Rb₃Li₂PuF₉ (P-3m1, no. 164) by HSE -> theoretical band gap 3.99 eV
Pb2TiF8 (C2/m) by HSE -> theoretical least direct gap 4.65 eV, theoretical band gap with spin-orbit coupling 4.62 eV, theoretical least direct gap with spin-orbit coupling 4.62 eV
K₃V₅O₁₄ (P31m, no. 157) by r²SCAN -> strongest infrared line 662 cm-1, strongest infrared line's intensity 8888 km/mol, total infrared intensity 31020 km/mol, highest polar longitudinal frequency 1056 cm-1
GaAs, vacancy-mediated phosphorus diffusion on the arsenic sublattice, zinc-blende, charge state -1 by r²SCAN (remark: this method missed its lab check) -> migration barrier (in all three dimensions) 2.37 eV